First-principles data

With r2SCAN, we obtain for the (010) surface of PbSnSTe (P21/m) (8.6 Å film) a γ_surf of 0.2 J m-2.

Calculations on a neutral Mn-on-Ga antisite in MnPd3Ga2 (P4/mmm) (24-atom cell, from the pure elements) with PET-OMat-S (machine-learned potential) (remark: doubtful: it relaxed to a cell whose proportions differ from the given one's by over 8%) yield an E_form of 0.5 eV.

With r2SCAN, we obtain for Am2 Nb1 O7 Sc1 (Imma) a magnetization of 0.96 T.

With r2SCAN+SOC, we obtain for Ag1 Ba1 Se2 Te1 Y1 (Cmcm) a σ/τ at zero doping and T = 600 K of 4.9e-05 ×10¹⁸ per Ω m s and a σ/τ at zero doping and T = 900 K of 0.0040 ×10¹⁸ per Ω m s.